compound, symmetry, case, functional, remark, result
Sc3VRu4, "R-3m, no. 166", biaxially strained by +0.75% in the (0001) plane, DFT-PBEsol, -, volume 15.2 Å³/atom
Rb2Se2, P-62m, "As on Se's site, site 4h at 1/3 2/3 0.2", DFT-HSE06, -, transition level above valence band (+1/0) 0.57 eV; transition level below conduction band (+1/0) 1.30 eV
ScO2, "C2/m, no. 12", -, DFT-r2SCAN, -, energy above hull 77 meV/atom; cohesive energy 6.38 eV/atom; density 4.04 g/cm³
Ca2AlGeAs, "P21/m, no. 11", -, DFT-HSE06, -, formation energy -0.83 eV/atom
GeSiTe3, "P-31m, no. 162", -, r2SCAN+rVV10, -, rms displacement along one axis at 298 K (Ge) 0.135 Å; rms displacement along one axis at 298 K (Si) 0.115 Å; rms displacement along one axis at 298 K (Te) 0.120 Å
SrZn2InAl, "I4mm, no. 107", -, DFT-r2SCAN, -, absorption of a small sphere in water (400 to 700 nm) 15 μm²/μm³; absorption of a small sphere in water (700 to 1350 nm) 7.2 μm²/μm³
SrThP2S8, "P42/mbc, no. 135", -, r2SCAN+rVV10, -, shear modulus 17.1 GPa; Young's modulus 44.1 GPa; Poisson ratio 0.29; density 3.57 g/cm³; hydrostatic bulk modulus 33.5 GPa; universal anisotropy index 0.27
HoY2Ag3S6, C2/m, -, r2SCAN+rVV10, 4f levels left out, calculated least direct gap 2.41 eV
Na2Ca2F7, "P-4m2, no. 115", -, r2SCAN shifted to the HSE06 gap, -, refractive index at long wavelengths 1.80; electronic permittivity 3.23; birefringence at long wavelengths 1.013; birefringence at 589 nm 4.860; onset of direct absorption at 1 per μm 1.79 eV; calculated onset above band gap 0.00 eV
Sr2Mg5Zn12, "R-3m, no. 166", -, DFT-r2SCAN, -, states at the Fermi level per eV per atom of its element (Sr 4d) 0.81; states at the Fermi level per eV per atom of its element (Zn 3d) 0.005
CsAsF6, "R-3, no. 148", -, DFT-r2SCAN, -, electron mass (in the ab plane) 0.87 m_e; electron mass (along c) 1.1 m_e
NbPd2Au2, "C2/m, no. 12", -, DFT-r2SCAN, -, calculated band gap with spin-orbit coupling 0.00 eV
CaCO3, "P-1, no. 2", -, DFT-r2SCAN, -, elastic constant (C11) 92.6 GPa; elastic constant (C12) 72.2 GPa; elastic constant (C13) 55.6 GPa; elastic constant (C22) 173 GPa; elastic constant (C23) 12.6 GPa; elastic constant (C33) 112 GPa
bilayer CuTe2Cl, -, -, r2SCAN+rVV10, -, work of separation 0.326 J/m²; shear stiffness 20.8 GPa/nm; gap between the layers' outermost nuclei 2.613 Å
MnSbS2Br, "C2/m, no. 12", -, r2SCAN+rVV10, -, elastic constant (C46) 5.5 GPa
HfGa2, "I41/amd, no. 141", -, DFT-r2SCAN, without LO-TO splitting, highest zone-center phonon 223 cm-1
C14H18Br4GeN2, "C2/m, no. 12", -, r2SCAN+rVV10, -, formation energy -0.17 eV/atom
AlTaO4, "Pbcn, no. 60", point defect O_i, r2SCAN with HSE06 band edges, -, transition level above valence band (+2/+1) 0.76 eV; transition level below conduction band (+2/+1) 4.20 eV; transition level above valence band (+1/0) 1.22 eV; transition level below conduction band (+1/0) 3.73 eV; transition level above valence band (0/-2) 3.15 eV; transition level below conduction band (0/-2) 1.81 eV
TbFe2Zn20, "Fd-3m, no. 227", -, DFT-r2SCAN, -, volume 14.6 Å³/atom
Ru5PdAl6, Immm, -, DFT-r2SCAN, -, field gradient Vzz (Pd) 2.45 ×10²¹ V/m²; field gradient's asymmetry (Pd) 0.94; quadrupole coupling size (Pd) 39.1 MHz; highest NQR line (Pd) 10.5 MHz
Rb2YScS4, "P-3m1, no. 164", "(11-20) facet, 3.9 Å thick film", DFT-HSE06, -, surface electron affinity 1.90 eV
HfV3B4, "Pmm2, no. 25", -, DFT-r2SCAN, -, field gradient Vzz (Hf) -1.00 ×10²¹ V/m²; field gradient's asymmetry (Hf) 0.39; quadrupole coupling size (Hf) 81.6 MHz; highest NQR line (Hf) 17.2 MHz
AlCrSnO6, "P42nm, no. 102", -, r2SCAN+U, "may be too low, without LO-TO splitting", highest phonon frequency 792 cm-1
TlCoPaS3, "Cmcm, no. 63", -, DFT-r2SCAN, -, "electrons per atom (filled shells, Tl 6s) 1.9; band centre from the Fermi level (filled shells, Tl 6s) -5.60 eV; electrons per atom (filled shells, Tl 6p) 0.8; electrons per atom (filled shells, Co 3d) 7.7; band centre from the Fermi level (filled shells, Co 3d) -2.47 eV; electrons per atom (filled shells, Pa 6d) 2.8"